Computed values

DFT-HSE06 run on ScAlRu2 [Fm-3m] (remark: doubtful: it includes the strain energy of another functional's geometry) finished: E_mix (ref. ScRu and AlRu, both Pm-3m) = 58.61 meV per atom